First-principles data

| Formula | Symmetry | Method | Remark | Result |
|---|---|---|---|---|
| LaCuSi | No. 194 | r²SCAN with spin–orbit coupling | The undoped crystal's own electrons and holes change the coefficient by 10 μV/K or more up to 10²¹ per cm³ at 300 K, up to 10²¹ at 600 K and up to 10²¹ at 900 K, and the second set's often at heavier doping and lower temperature too. Those values, of which some even have their sign reversed, hang on the overlap, and on giving electrons and holes the same relaxation time. r2SCAN can close a real gap. HSE06 gives these bands no gap | undoped conductivity over relaxation time (300 K) 110 ×10¹⁸ per Ω m s; undoped conductivity over relaxation time (600 K) 110 ×10¹⁸ per Ω m s; undoped conductivity over relaxation time (900 K) 120 ×10¹⁸ per Ω m s |
| ordered Hg0.5Cd0.5O | No. 166 | r²SCAN with spin–orbit coupling | The undoped crystal's own electrons and holes change the coefficient by 10 μV/K or more up to 10¹⁹ per cm³ at 900 K, and the second set's often at heavier doping and lower temperature too. Those values hang on the gap, and on giving electrons and holes the same relaxation time. r2SCAN usually makes a gap too narrow. HSE06 gives these bands a gap of 1.96 eV | undoped conductivity over relaxation time (a, 600 K) 0.00097 ×10¹⁸ per Ω m s; undoped conductivity over relaxation time (a, 900 K) 0.037 ×10¹⁸ per Ω m s; undoped conductivity over relaxation time (c, 600 K) 0.0017 ×10¹⁸ per Ω m s; undoped conductivity over relaxation time (c, 900 K) 0.065 ×10¹⁸ per Ω m s |
| CuNbO3 | P21/c | HSE06 with spin–orbit coupling | - | undoped conductivity over relaxation time (900 K) 0.00021 ×10¹⁸ per Ω m s |
| Li2CdSn | F-43m | r²SCAN with spin–orbit coupling | The undoped crystal's own electrons and holes change the coefficient by 10 μV/K or more up to 10²⁰ per cm³ at 300 K, up to 10²⁰ at 600 K and up to 10²⁰ at 900 K, and the second set's often at heavier doping and lower temperature too. Those values hang on the overlap, and on giving electrons and holes the same relaxation time. r2SCAN can close a real gap. HSE06 gives these bands no gap | undoped conductivity over relaxation time (300 K) 17 ×10¹⁸ per Ω m s; undoped conductivity over relaxation time (600 K) 24 ×10¹⁸ per Ω m s; undoped conductivity over relaxation time (900 K) 34 ×10¹⁸ per Ω m s |
| TiPdSi | Pnma | r²SCAN with spin–orbit coupling | The undoped crystal's own electrons and holes change the coefficient by 10 μV/K or more up to 10²¹ per cm³ at 300 K, up to 10²¹ at 600 K and up to 10²¹ at 900 K, and the second set's often at heavier doping and lower temperature too. Those values hang on the overlap, and on giving electrons and holes the same relaxation time. HSE06 gives these bands no gap | undoped conductivity over relaxation time (a, 300 K) 18 ×10¹⁸ per Ω m s; undoped conductivity over relaxation time (a, 600 K) 24 ×10¹⁸ per Ω m s; undoped conductivity over relaxation time (a, 900 K) 32 ×10¹⁸ per Ω m s; undoped conductivity over relaxation time (b, 300 K) 27 ×10¹⁸ per Ω m s; undoped conductivity over relaxation time (b, 600 K) 34 ×10¹⁸ per Ω m s; undoped conductivity over relaxation time (b, 900 K) 42 ×10¹⁸ per Ω m s |
| ordered In0.75Al0.25Sb | No. 121 | r²SCAN with spin–orbit coupling | The undoped crystal's own electrons and holes change the coefficient by 10 μV/K or more up to 10¹⁸ per cm³ at 600 K and up to 10¹⁹ at 900 K, and the second set's often at heavier doping and lower temperature too. Those values, of which some even have their sign reversed, hang on the gap, and on giving electrons and holes the same relaxation time. r2SCAN usually makes a gap too narrow. HSE06 gives these bands a gap of 0.64 eV | undoped conductivity over relaxation time (a, 300 K) 0.00048 ×10¹⁸ per Ω m s; undoped conductivity over relaxation time (a, 600 K) 0.056 ×10¹⁸ per Ω m s; undoped conductivity over relaxation time (a, 900 K) 0.33 ×10¹⁸ per Ω m s; undoped conductivity over relaxation time (c, 300 K) 0.00044 ×10¹⁸ per Ω m s; undoped conductivity over relaxation time (c, 600 K) 0.051 ×10¹⁸ per Ω m s; undoped conductivity over relaxation time (c, 900 K) 0.30 ×10¹⁸ per Ω m s |
| La3CuSiSe7 | No. 173 | r²SCAN with spin–orbit coupling | - | undoped conductivity over relaxation time (900 K) 0.00015 ×10¹⁸ per Ω m s |
| PbBi4Te7 | P-3m1 | r²SCAN with spin–orbit coupling | The undoped crystal's own electrons and holes change the coefficient by 10 μV/K or more up to 10¹⁹ per cm³ at 300 K, up to 10²⁰ at 600 K and up to 10²⁰ at 900 K, and the second set's often at heavier doping and lower temperature too. Those values hang on the gap, and on giving electrons and holes the same relaxation time. r2SCAN usually makes a gap too narrow. HSE06 gives these bands a gap of 0.07 eV | undoped conductivity over relaxation time (300 K) 0.45 ×10¹⁸ per Ω m s; undoped conductivity over relaxation time (600 K) 2.5 ×10¹⁸ per Ω m s; undoped conductivity over relaxation time (900 K) 5.1 ×10¹⁸ per Ω m s |
| AgPt2Se3 | No. 164 | r²SCAN with spin–orbit coupling | The undoped crystal's own electrons and holes change the coefficient by 10 μV/K or more up to 10¹⁹ per cm³ at 300 K, up to 10²⁰ at 600 K and up to 10²¹ at 900 K, and the second set's often at heavier doping and lower temperature too. Those values, of which some even have their sign reversed, hang on the gap, and on giving electrons and holes the same relaxation time. r2SCAN usually makes a gap too narrow. HSE06 gives these bands a gap of 0.55 eV | undoped conductivity over relaxation time (a, 300 K) 0.11 ×10¹⁸ per Ω m s; undoped conductivity over relaxation time (a, 600 K) 3.2 ×10¹⁸ per Ω m s; undoped conductivity over relaxation time (a, 900 K) 12 ×10¹⁸ per Ω m s; undoped conductivity over relaxation time (c, 300 K) 0.044 ×10¹⁸ per Ω m s; undoped conductivity over relaxation time (c, 600 K) 1.2 ×10¹⁸ per Ω m s; undoped conductivity over relaxation time (c, 900 K) 3.9 ×10¹⁸ per Ω m s |
| WMo2S6 | No. 156 | HSE06 with spin–orbit coupling | - | undoped conductivity over relaxation time (900 K) 0.0011 ×10¹⁸ per Ω m s |
| CaSc2S4 | Pnma | r²SCAN with spin–orbit coupling | - | undoped conductivity over relaxation time (900 K) 0.00023 ×10¹⁸ per Ω m s |
| ullmannite-type BiIrTe | - | r²SCAN with spin–orbit coupling | The undoped crystal's own electrons and holes change the coefficient by 10 μV/K or more up to 10¹⁸ per cm³ at 600 K and up to 10¹⁹ at 900 K, and the second set's often at heavier doping and lower temperature too. Those values hang on the gap, and on giving electrons and holes the same relaxation time. r2SCAN usually makes a gap too narrow. HSE06 gives these bands a gap of 0.86 eV | undoped conductivity over relaxation time (300 K) 8.4e-05 ×10¹⁸ per Ω m s; undoped conductivity over relaxation time (600 K) 0.059 ×10¹⁸ per Ω m s; undoped conductivity over relaxation time (900 K) 0.68 ×10¹⁸ per Ω m s |